* TiAgZn2 (Fm-3m): r2SCAN+SOC volume of the unit cell 242.4 Å³, number of formula units Z 4, volume per atom 15.15 Å³
* monoclinic ordered Sn0.2Ge0.8Se (Cm): DFT (PBEsol) unit cell volume 456.4 Å³, number of atoms in the cell 20
* monoclinic ordered In0.75Al0.25As (Pm): DFT (PBEsol) conventional cell volume 213.5 Å³, number of atoms in the cell 8
* tetragonal Pb2ZrRuO6 (P4/mmm): DFT (PBEsol) (remark: doubtful) unit-cell volume (10 atoms) 131.7 Å³, volume per atom 13.17 Å³
* trigonal VNb3C2N2 (P3m1): SevenNet-0 (machine-learned potential) cell volume 87.57 Å³, number of atoms in the cell 8
* rhombohedral AuCN (R3m): r2SCAN+D3(BJ) (remark: doubtful: two programs disagree under rev-vdW-DF2) volume of the unit cell (hexagonal axes, Z = 3) 162.3 Å³, volume per atom 18.03 Å³
* tetragonal NaAgRe2O8 (I-4): r2SCAN+rVV10 cell volume (24 atoms) 321.4 Å³, volume per atom 13.39 Å³
* orthorhombic Ag2ClBr (Fmm2): HSE06 hybrid DFT cell volume 1051 Å³, number of formula units Z 8
* Ba3Pt2Ga4 (C2/m): r2SCAN meta-GGA unit-cell volume (18 atoms) 477.2 Å³
* URhGeO (P4/nmm): r2SCAN meta-GGA unit cell volume (Z = 2) 133.4 Å³
* tetragonal LiPt6Cd (P4/mmm): r2SCAN meta-GGA cell volume 121.3 Å³, number of formula units Z 1
* cubic MgHf3N4 (Pm-3m): HSE12s unit-cell volume 89.64 Å³, number of atoms in the cell 8, volume per atom 11.20 Å³
* CuNi2GeTe8 (P-3m1): r2SCAN+rVV10 cell volume V 285.2 Å³, number of atoms in the cell 12
* rhombohedral YInO3 (R3c): MACE-MPA-0 (machine-learned potential) unit-cell volume (hexagonal axes) 423.6 Å³, number of atoms in the cell 30
* orthorhombic RuGa2 (Fddd): r2SCAN meta-GGA volume of the unit cell 336.2 Å³, number of atoms in the cell 24
* rhombohedral HgGa4P4Te (R3m): PET-OMat-S (machine-learned potential) cell volume (hexagonal axes, Z = 3) 698.1 Å³
* cubic PtGeSi (F-43m): TM unit-cell volume 198.2 Å³, number of formula units Z 4
* monoclinic ordered Hf0.5Ti0.5NbC2 (C2/m): SevenNet-l3i5 (machine-learned potential) unit cell volume 182.8 Å³, number of atoms in the cell 16
* monoclinic HfSnSe3Te (Cm): PBE+D3(BJ) unit cell volume 320.7 Å³, number of atoms in the cell 12, volume per atom 26.73 Å³
* orthorhombic CaB2C2 (Pnnm): revTPSS cell volume V 110.0 Å³, number of atoms in the cell 10
* ScGaO3 (P63/mmc): DFT (PBEsol) unit-cell volume (10 atoms) 109.5 Å³, volume per atom 10.95 Å³
* MgHgO2 (R-3m): SevenNet-0 (machine-learned potential) cell volume (hexagonal axes) 167.2 Å³, number of formula units Z 3, volume per atom 13.93 Å³
* tetragonal RuIrGeSi (P4mm): DFT-LDA volume of the unit cell 53.14 Å³, number of formula units Z 1
* monoclinic Co4HfZrSi4 (C2/m): MACE-MPA-0 (machine-learned potential) volume of the unit cell 270.6 Å³, number of formula units Z 2